formula; symmetry; method; electronic specific heat coefficient [mJ/(mol K²)]
intermetallic Ni3Zn; #221; PBEsol+DMFT; 34.952